First-principles data

With r2SCAN+rVV10, we obtain for TiZrSe4 (P2/c, monoclinic) a volume of the conventional unit cell (12 atoms) of 294.7 Å³ and a volume per atom of 24.56 Å³.
Calculations on CaKClBr2 (Cmcm, orthorhombic) with PBEsol yield a volume of the conventional unit cell (20 atoms) of 594.9 Å³.
Calculations on Bi4SeTe5 (P2/m) with r2SCAN+D4 yield a volume of the conventional unit cell of 343.2 Å³, a number of formula units Z of 1 and a volume per atom of 34.32 Å³.
Calculations on InNi2Sb (P2_1, monoclinic) with PBE yield a volume of the conventional unit cell (Z = 2) of 137.6 Å³.
Calculations on RhCuAl2 (Cmme) with PBEsol yield a volume of the conventional unit cell of 210.0 Å³, a number of formula units Z of 4 and a volume per atom of 13.13 Å³.
With PBE, we obtain for cubic TaKO3 a volume of the conventional unit cell of 65.20 Å³ and a number of formula units Z of 1.
Calculations on PCl5 (P4/nmm, tetragonal) with rev-vdW-DF2 yield a volume of the conventional unit cell of 321.4 Å³ and a number of formula units Z of 2.
With PBEsol, we obtain for CuO (P4_2/mmc, tetragonal) a volume of the conventional unit cell of 42.80 Å³, a number of atoms in the cell of 4 and a volume per atom of 10.70 Å³.
Calculations on Al5Ru2Co2Rh (P4/mmm, tetragonal) with optB88-vdW yield a volume of the conventional unit cell (Z = 1) of 127.9 Å³.
With r²SCAN, we obtain for Mg5Si (P-62m, hexagonal) a volume of the conventional unit cell of 124.1 Å³ and a number of atoms in the cell of 6.
Calculations on Ni4Pt2FeMn (P-4m2, tetragonal) with PET-OMat-S (machine-learned potential) yield a volume of the conventional unit cell of 198.9 Å³ and a number of formula units Z of 2.
With r2SCAN+rVV10, we obtain for Al2LaSi2 (P-3m1, trigonal) a volume of the conventional unit cell of 108.1 Å³, a number of atoms in the cell of 5 and a volume per atom of 21.63 Å³.